Computed values

When LiCuGe (P4/nmm) is calculated with r²SCAN+rVV10, the volume is 15.2 Å³ per atom.

We ran r²SCAN+U on NaFeSn2O6 (Pm) and found that its volume is 12.3 Å³ per atom.